Computed values

r2SCAN meta-GGA predicts that La2Co2O3Se2 (I4/mmm) has a magnetic moment per atom of 0.00 μ_B/atom.
r2SCAN meta-GGA gives In6Ga3Sn (R32) a N_5s(EF) of In in states/(eV·In atom) of 0.11, a N_5p(EF) of In in states/(eV·In atom) of 0.24, a N_4s(EF) of Ga in states/(eV·Ga atom) of 0.092, a N_4p(EF) of Ga in states/(eV·Ga atom) of 0.27, a N_5s(EF) of Sn in states/(eV·Sn atom) of 0.086 and a N_5p(EF) of Sn in states/(eV·Sn atom) of 0.32.
r2SCAN meta-GGA gives the (11-20) TiMo2RuN4 surface (P-3m1) (5.7-Å-thick slab) an electronic density of states near the Fermi level (within about 0.2 eV) of 0.577 states/eV per atom.
r2SCAN meta-GGA gives CaLaAgSi3 (Fmmm) a La 5d orbital occupancy per atom of 2.3, a mean energy of the filled lanthanum 5d states measured from the Fermi level of -2.56 eV, a La 4f orbital occupancy per atom of 0.2, a mean energy of the filled lanthanum 4f states measured from the Fermi level of -2.10 eV, an Ag 4d orbital occupancy per atom of 9.7 and a mean energy of the filled silver 4d states measured from the Fermi level of -5.96 eV.
r²SCAN with spin–orbit coupling predicts that electron transport in Pt4SeS3 (P-4m2) (remark: The undoped crystal's own electrons and holes change the coefficient by 10 μV/K or more up to 10¹⁸ per cm³ at 600 K and up to 10¹⁹ at 900 K, and the second set's often at heavier doping and lower temperature too. Those values hang on the gap, and on giving electrons and holes the same relaxation time. r2SCAN usually makes a gap too narrow. HSE06 gives these bands a gap of 1.44 eV) has a thermoelectric power (TEP) at 900 K with doping of 1e+18 per cubic centimetre of -18 μV K⁻¹, a thermoelectric power (TEP) at 900 K with doping of 1e+19 per cubic centimetre of -233 μV K⁻¹, a thermoelectric power (TEP) at 900 K with doping of 1e+20 per cubic centimetre of -283 μV K⁻¹ and a thermoelectric power (TEP) at 900 K with doping of 1e+21 per cubic centimetre of -128 μV K⁻¹.
PET-OMat-S (machine-learned potential) predicts that Cu3BrI2 (Imm2) has a bulk modulus of 41 GPa.
r²SCAN+rVV10 predicts that Ga2TeSeS (Cc) has a mean Bader effective charge QB of Ga of 1.02 e, a mean Bader effective charge QB of Te of -0.44 e, a mean Bader effective charge QB of Se of -0.70 e and a mean Bader effective charge QB of S of -0.90 e.
r²SCAN+rVV10 gives C18H10N4 (C2/c) a mh* along c of 2.4 mₑ and a hole mass along the b-axis of 4.1 mₑ.
r²SCAN+U gives BiMnInO6 (P-31c) (temperature: 600 K) a frequency below which phonons contribute 50% of κL of 64 cm^-1 and a frequency below which phonons contribute 90% of κL of 192 cm^-1.
r2SCAN meta-GGA gives Li3Sr3Ni4N4 (Immm) a single-crystal elastic constant C11 of 104 GPa, a single-crystal elastic constant C12 of 31.8 GPa, a single-crystal elastic constant C13 of 27.5 GPa, a single-crystal elastic constant C22 of 390 GPa, a single-crystal elastic constant C23 of 26.7 GPa and a single-crystal elastic constant C33 of 113 GPa.
r²SCAN+U+rVV10 gives 1T-VCl2 a maximum phonon frequency of 332 cm^-1, a centroid of the phonon DOS of 205 cm^-1, a Debye temperature ΘD based on the mean phonon frequency ⟨ω⟩ of 392 K, a largest frequency gap in the phonon band structure of 12 cm^-1, a zero-point energy correction of 38.0 meV atom⁻¹ and a specific heat at constant volume at 298 K of 0.561 J/(g K).
r²SCAN+rVV10 predicts that CsAuPSeS2 (C2/m) has a vibrational free energy at 50 K of 35 meV atom⁻¹, a vibrational free energy at 100 K of 29 meV atom⁻¹, a vibrational free energy at 200 K of 4 meV atom⁻¹, a vibrational free energy at 298 K of -30 meV atom⁻¹, a vibrational free energy at 600 K of -175 meV atom⁻¹ and a vibrational free energy at 1000 K of -427 meV atom⁻¹.
r2SCAN meta-GGA predicts that HfZr2Rh2CuAl3 (Amm2) has a R(450 nm) of 56 %, a R(550 nm) of 58 %, a R(633 nm) of 57 % and a R(650 nm) of 58 %.
r2SCAN meta-GGA gives Ni4Rh3Ir (C2/m) a mean Bader effective charge QB of Ni of 0.23 e, a mean Bader effective charge QB of Rh of -0.17 e and a mean Bader effective charge QB of Ir of -0.40 e.
r2SCAN meta-GGA gives MgNiSn2 (Cmcm) a real part of the relative permittivity at 633 nm of -6.9 and an absorptive part ε2 of the complex permittivity for 633 nm light of 25.
r²SCAN+rVV10 gives Rb6MgS4 (P6_3mc) (temperature: 300 K) a phonon frequency at 50% of cumulative κ_lat (grain size 100 nm) of 28 cm^-1 and a phonon frequency at 90% of cumulative κ_lat (grain size 100 nm) of 57 cm^-1.